Compound & Space group & Functional & Result \\
\hline
LaYIn2Se4 & P2/m, No. 10 & r2SCAN+rVV10 & convex hull distance ΔE_hull 87 meV/atom; cohesive energy (E_coh) 4.59 eV per atom; mass per unit volume 5.42 g/cm^3 \\
RbLiUBr5 & C2/c, No. 15 & r2SCAN+U & convex hull distance ΔE_hull 41 meV/atom; mass per unit volume 4.01 g/cm^3 \\
TlTaO3 & P-31c, No. 163 & r2SCAN+rVV10 & convex hull distance ΔE_hull 39 meV/atom; cohesive energy (E_coh) 6.32 eV per atom; mass per unit volume 8.55 g/cm^3; formation energy with SOC -2.439 eV per atom \\
HgAsO3 & P-31m, No. 162 & DFT-r2SCAN & convex hull distance ΔE_hull 0.0 meV/atom; cohesive energy (E_coh) 3.43 eV per atom; mass per unit volume 6.84 g/cm^3; formation energy with SOC -1.049 eV per atom \\